Compound & Space group & Theory & Result \\
\hline
Co3Se4 & C2/m & r2SCAN+rVV10 & cell volume (14 atoms) 232.0 Å³; volume per atom 16.57 Å³ \\
tetragonal Ca2AuZn4Ga3 & P-4m2, No. 115 & r2SCAN meta-GGA & cell volume V (10 atoms) 190.3 Å³; volume per atom 19.03 Å³ \\
rhombohedral Ra2P2Se6 & R-3m, No. 166 & r2SCAN+rVV10 & cell volume V (hexagonal axes, 30 atoms) 872.7 Å³; volume per atom 29.09 Å³ \\
trigonal LiLaCu2P2 & P-3m1, No. 164 & r2SCAN meta-GGA & unit cell volume (6 atoms) 97.08 Å³ \\
thiospinel CuRh2S4 & - & vdW-DF3-opt2 & unit cell volume (56 atoms) 942.5 Å³; volume per atom 16.83 Å³ \\
rhombohedral Ge2InSbS5 & R3m, No. 160 & rev-vdW-DF2 & unit-cell volume (hexagonal axes, 27 atoms) 607.0 Å³ \\
tetragonal TaFe2Pd & P4/mmm, No. 123 & r2SCAN meta-GGA & cell volume V 54.60 Å³; number of formula units Z 1; volume per atom 13.65 Å³ \\
monoclinic CsRbWMo2Tc3Sb3Se3 & P21/m, No. 11 & r2SCAN+rVV10 & unit-cell volume 734.7 Å³; number of atoms in the cell 28 \\